Computed values

With GFN1-xTB (tight binding), we obtain for Ga5P4Sb in #160 a unit cell volume (hexagonal axes, 30 atoms) of 710.7 Å³.

With DFT-HSE06, we obtain for Y3NiAl5 in #189 a unit cell volume of 180.1 Å³ and a number of formula units Z of 1.

With PET-OMat-S (machine-learned potential), we obtain for TiCoNi2Al2 in #38 a unit cell volume (12 atoms) of 150.8 Å³.

With rVV10, we obtain for Zr4S5Se3 in Pm a unit cell volume of 291.7 Å³, a number of formula units Z of 1 and a volume per atom of 24.30 Å³.

With DFT-PBEsol, we obtain for Pb2BiNbO6 in #123 a unit cell volume (10 atoms) of 149.6 Å³ and a volume per atom of 14.96 Å³.

Calculations on SiGe in #36 with DFT (LDA) yield a unit cell volume of 164.6 Å³, a number of formula units Z of 4 and a volume per atom of 20.57 Å³.

Calculations on Nb2O5 in #12 with SOGGA11 (remark: doubtful: it relaxed to a cell whose proportions differ from the given one's by over 8%) yield a unit cell volume of 257.1 Å³, a number of atoms in the cell of 14 and a volume per atom of 18.36 Å³.

Calculations on TaMo3S6Se2 in #6 with PBE+D3(BJ) yield a unit cell volume (12 atoms) of 218.5 Å³.

Calculations on ScMnH5 in C2/c with DFT-PBEsol yield a unit cell volume of 190.7 Å³ and a number of formula units Z of 4.

Calculations on Cu6SnWSe4S4 in #44 with DFT-PBEsol yield a unit cell volume (32 atoms) of 656.9 Å³ and a volume per atom of 20.53 Å³.

With r2SCAN+rVV10, we obtain for MgMo2O7 in #14 a unit cell volume of 596.8 Å³ and a number of formula units Z of 4.

Calculations on Ca4Sn2TeSe5 in #12 with DFT-r2SCAN yield a unit cell volume of 669.1 Å³, a number of formula units Z of 2 and a volume per atom of 27.88 Å³.

With DFT-r2SCAN, we obtain for Zn3SSe2 in I-4m2 a unit cell volume (Z = 2) of 259.4 Å³.

Calculations on body-centered cubic Na with optB86b-vdW yield a unit cell volume of 72.98 Å³, a number of atoms in the cell of 2 and a volume per atom of 36.49 Å³.

Calculations on K2S3 in #36 with SevenNet-0+D3(BJ) (machine-learned potential) (remark: doubtful: it relaxed to a cell whose proportions differ from the given one's by over 8%) yield a unit cell volume of 518.3 Å³ and a number of formula units Z of 4.

Calculations on V2Ru2Ge in #166 with DFT-r2SCAN yield a unit cell volume (hexagonal axes, Z = 3) of 198.8 Å³ and a volume per atom of 13.25 Å³.

With vdW-DF2, we obtain for Ga2SbNAs2 in P3m1 a unit cell volume of 277.6 Å³ and a number of atoms in the cell of 12.

With DFT-r2SCAN, we obtain for Si5C7 in P1 a unit cell volume (12 atoms) of 111.3 Å³.

Calculations on Bi8O8Te3S in #123 with DFT-PBEsol yield a unit cell volume (20 atoms) of 386.4 Å³.

Calculations on Cd2MgZn3Se6 in #1 with DFT-r2SCAN yield a unit cell volume (Z = 1) of 302.5 Å³ and a volume per atom of 25.21 Å³.

With DFT-PBEsol, we obtain for Cu2Pt in #71 a unit cell volume of 76.32 Å³, a number of atoms in the cell of 6 and a volume per atom of 12.72 Å³.

With rev-vdW-DF2, we obtain for Au4SnSb in P4/mmm a unit cell volume of 121.2 Å³, a number of atoms in the cell of 6 and a volume per atom of 20.21 Å³.

With r2SCAN+rVV10, we obtain for Bi3AuSe2 in #164 a unit cell volume (12 atoms) of 333.2 Å³.

Calculations on Pb2SnS2Te in #164 with SG4 yield a unit cell volume of 162.4 Å³ and a number of formula units Z of 1.